Computed values

Zn3BN3 in P4/mmm was studied in DFT-HSE06, where its lowest zone-centre optic mode frequency (negative when imaginary) equals 82.94 cm^-1.